Computed values

CsTbCdSe$_{3}$ in Cmcm; r2SCAN and r2SCAN+rVV10; ε$_{inf}$: 5.14; ε$_{ionic}$: 6.27; RI: 2.27; refractive index anisotropy (Δn): 0.325; sub-bandgap reflectance: 0.150; electronic polarizability α$_{e}$: 25.8 Å³ per formula unit
Ge$_{3}$Te$_{2}$Se in P-3m1; HSE06; ε$_{inf}$: 55.8; RI: 7.47; refractive index anisotropy (Δn): 0.143; sub-bandgap reflectance: 0.584; electronic polarizability α$_{e}$: 33.4 Å³ per formula unit
MgFe(CO$_{3}$)$_{2}$ in P-1; r2SCAN+U and HSE06; ε$_{inf}$: 2.90; ε$_{ionic}$: 4.14; RI: 1.70; refractive index anisotropy (Δn): 0.210; sub-bandgap reflectance: 0.068; electronic polarizability α$_{e}$: 8.82 Å³ per formula unit
HfZrS$_{6}$ in Pm; HSE06; ε$_{inf}$: 6.48; RI: 2.55; refractive index anisotropy (Δn): 0.478; sub-bandgap reflectance: 0.190; electronic polarizability α$_{e}$: 25.5 Å³ per formula unit
CrSnRuO6 in P42nm; HSE06; ε$_{inf}$: 6.80; RI: 2.61; refractive index anisotropy (Δn): 0.210; sub-bandgap reflectance: 0.199; electronic polarizability α$_{e}$: 15.4 Å³ per formula unit
C$_{6}$H$_{4}$MoN$_{6}$O$_{8}$Zn$_{2}$ in I-42m; HSE06; ε$_{inf}$: 2.34; RI: 1.53; refractive index anisotropy (Δn): 0.078; sub-bandgap reflectance: 0.044; electronic polarizability α$_{e}$: 31.8 Å³ per formula unit
Mg$_{3}$Mn$_{2}$O$_{8}$ in Cmce; HSE06; ε$_{inf}$: 3.81; RI: 1.95; refractive index anisotropy (Δn): 0.034; sub-bandgap reflectance: 0.104; electronic polarizability α$_{e}$: 16.2 Å³ per formula unit
chalcopyrite silver aluminum disulfide; r2SCAN; ε$_{inf}$: 5.26; ε$_{ionic}$: 2.35; RI: 2.29; refractive index anisotropy (Δn): 0.076; sub-bandgap reflectance: 0.154; electronic polarizability α$_{e}$: 11.9 Å³ per formula unit [experiment: refractive index 2.3 (chalcopyrite)]